Task: estimate the DFT (r2SCAN) result for CuY<sub>2</sub>La in P4/mmm.
Answer: ΔE<sub>f</sub> -0.09 eV per atom

Task: estimate the r2SCAN+rVV10 result for La<sub>2</sub>GeSe in C2/c.
Answer: first-neighbor distance r(La–Ge) 3.06 Å and first-neighbor distance r(La–Se) 3.11 Å

Task: estimate the r2SCAN+rVV10 result for EuK<sub>2</sub>Br<sub>4</sub> in Pbam.
Answer: c-axis hole mass m<sub>h</sub>,c 36 m_0

Q: What does DFT (r2SCAN) give for Ga<sub>5</sub>Co<sub>2</sub>Zr in I4/mmm?
A: The shear elastic modulus is 76.7 GPa, the Young modulus is 191 GPa, the Poisson's ratio (μ) is 0.25, the mass density is 8.04 g/cc, the bulk modulus (K) is 125 GPa and the A<sub>U</sub> is 0.18.

Q: What does hybrid DFT (HSE06) give for KAgFe2Cl8 in P-3m1?
A: The theoretical smallest valence-to-conduction band separation at the same k-point is 3.08 eV.

Q: What does r2SCAN, at 300 K with vibrations give for Co<sub>2</sub>MnB<sub>4</sub> in Immm?
A: The vibrationally corrected r²SCAN volume at room temperature is 7.76 Å3/atom.

Task: estimate the DFT (r2SCAN) result for Ho1 Rh2 Si2 in I4/mmm.
Answer: L* (CIELAB colour) 79, a* (CIELAB colour) -4, b* (CIELAB color) 12 and CIELAB chroma C* 13

Q: What does r2SCAN+rVV10 give for RbLi2VS4 in Ama2?
A: The hole effective mass along [010] is 1.3 m_0, the m<sub>h</sub>* along a is 1.4 m_0 and the c-axis hole mass m<sub>h</sub>,c is 2.0 m_0.

Task: estimate the r2SCAN with HSE06 band edges result for O vacancy in Ag2GaAlO4 in P-3m1 (site 2d at 1/3 2/3 0.08, in equilibrium with the phases into which the crystal would decompose) (remark: further charges may be stable).
Answer: ΔH<sub>f</sub> (E<sub>F</sub> = E<sub>VBM</sub> + E<sub>g</sub>/2) 3.11 eV

Task: estimate the TASK result for AuCo<sub>4</sub>Sc in F-43m.
Answer: spin polarisation near the Fermi level -67.04 % and largest on-site spin moment 1.846 μB

Q: What does DFT (r2SCAN) give for the (111) surface of NbNi4Rh in F-43m (ending in 3 Ni over Rh)?
A: The WF is 4.66 eV.

Q: What does r2SCAN and HSE06 give for CoSrN<sub>3</sub> in C2/m?
A: The band center of the strongest IR absorption is 1815 1/cm, the highest infrared intensity among the vibrational modes is 8345 km/mol, the total integrated IR intensity is 9283 km/mol and the maximum polar LO phonon wavenumber is 1953 1/cm.